Formula	Symmetry	Functional	Remark	Result
Dy2Ni2Pb	P4/mbm	DFT-PBEsol	-	unit-cell volume 194.8 Å³; number of formula units Z 2
In2PSb	P3m1	SevenNet-l3i5 (machine-learned potential)	-	unit-cell volume 126.6 Å³; number of formula units Z 1
TaSbO5	Pmma	DFT-PBEsol	-	unit-cell volume 193.2 Å³; number of formula units Z 2
dicalcium ferrite	Pnma	r2SCAN+U	-	unit-cell volume 447.8 Å³; number of atoms in the cell 36; volume per atom 12.44 Å³
GaBAsSb	Pmm2	DFT (r2SCAN)	-	unit-cell volume (4 atoms) 82.05 Å³
CaNbO2S	P4/mmm	MACE-MPA-0 (machine-learned potential)	-	unit-cell volume (5 atoms) 80.57 Å³
NiBiTe	Pmn21	hybrid DFT (HSE06)	-	unit-cell volume (6 atoms) 137.6 Å³
orthorhombic perovskite CaCrO3	-	hybrid DFT (HSE06)	-	unit-cell volume (Z = 4) 207.8 Å³; volume per atom 10.39 Å³
Rh5CuAl6	Cmmm	r2SCAN+rVV10	-	unit-cell volume 314.6 Å³; number of formula units Z 2
NiSiS	Pca21	MS-B86bl	-	unit-cell volume (12 atoms) 166.6 Å³
VNi	Pm-3m	DFT (r2SCAN)	doubtful	unit-cell volume 24.76 Å³; number of formula units Z 1
RhNiAl	P3m1	DFT (r2SCAN)	doubtful	unit-cell volume (Z = 2) 78.73 Å³